When HgAuSc [#123] is calculated with DFT-r2SCAN, the volume of the unit cell (6 atoms) is 118.8 Å³.
We ran DFT-r2SCAN on TaZr2GaO8 [#82] and found that its volume of the unit cell (24 atoms) is 259.9 Å³.
When Al4NPAs2 [#38] is calculated with DFT-r2SCAN, the unit cell volume is 297.6 Å³, the number of formula units Z is 2 and the volume per atom is 18.60 Å³.
We ran r²SCAN+rVV10 on magnesium thiogallate [#227] and found that its volume of the unit cell (Z = 8) is 1083 Å³.
When LiCsH4SO5 [#8] is calculated with DFT-PBE, the unit cell volume is 318.4 Å³, the number of atoms in the cell is 24 and the volume per atom is 13.27 Å³.
We ran DFT-r2SCAN on MgSiO3 [P-1] and found that its cell volume V is 300.9 Å³ and its number of atoms in the cell is 30.
We ran r²SCAN+D4 on ordered Ba0.5Sr0.5 [#221] and found that its unit cell volume is 120.4 Å³ and its number of atoms in the cell is 2.
We ran MACE-MPA-0+D3(BJ) (machine-learned potential) on CuCl3 [#12] and found that its volume of the unit cell (16 atoms) is 353.4 Å³ and its volume per atom is 22.09 Å³.
We ran DFT-r2SCAN on NbSr2KO5 [#71] and found that its unit cell volume (Z = 2) is 285.1 Å³ and its volume per atom is 15.84 Å³.
We ran SevenNet-0 (machine-learned potential) on SnPb2S3 [#38] and found that its unit cell volume (Z = 4) is 641.7 Å³.
We ran PET-OMAD-S (machine-learned potential) on PtSeTe [#156] and found that its cell volume (3 atoms) is 65.91 Å³.
We ran r²SCAN+rVV10 on MoTiSe4 [#164] and found that its volume of the conventional unit cell is 126.9 Å³ and its number of atoms in the cell is 6.
When ZnAg2F8 [#124] is calculated with DFT-r2SCAN, the cell volume is 293.9 Å³ and the number of formula units Z is 2.
We ran DFT-HSE06 on HfGeS [#129] and found that its cell volume is 103.8 Å³ and its number of formula units Z is 2.
We ran r²SCAN-L on HfScN [#156] and found that its unit cell volume is 47.04 Å³ and its number of atoms in the cell is 3.
We ran vdW-DF3-opt2 on Bi4Te4SeS [#10] and found that its unit cell volume is 320.1 Å³, its number of formula units Z is 1 and its volume per atom is 32.01 Å³.
When TlAgMnSnBr6 [R3] is calculated with optPBE-vdW, the unit cell volume (hexagonal axes, Z = 3) is 958.3 Å³ and the volume per atom is 31.94 Å³.
When LaPdGe2Si [I4mm] is calculated with DFT-r2SCAN, the unit cell volume (Z = 2) is 195.7 Å³.
We ran DFT (LDA) on ordered Sr0.5Ca0.5ZnSi [#164] and found that its volume of the conventional unit cell (6 atoms) is 125.9 Å³.
We ran DFT-r2SCAN on GaMg2SbN4 [#31] and found that its volume of the unit cell (16 atoms) is 205.3 Å³.
When TiZrN2 [#166] is calculated with PET-OMAD-S (machine-learned potential), the unit cell volume (hexagonal axes) is 126.5 Å³ and the number of formula units Z is 3.
When Pt2B [#58] is calculated with DFT-r2SCAN, the unit cell volume is 78.54 Å³, the number of formula units Z is 2 and the volume per atom is 13.09 Å³.
We ran DFT-r2SCAN on Al4Cu5Ta [#123] and found that its unit cell volume is 133.1 Å³ and its number of formula units Z is 1.
We ran DFT-HSE06 on Ir4Ta2ScYSb2P2 [#6] and found that its volume of the unit cell (12 atoms) is 230.4 Å³.